{"compound": "NbBr5 (niobium pentabromide)", "space_group": "P-1, triclinic", "method": "BLYP", "remark": "it relaxed far from the starting structure", "E_f [eV per atom]": -1.0, "measured": "NbBr5 (monoclinic): formation enthalpy -556 kJ/mol (298 K)"}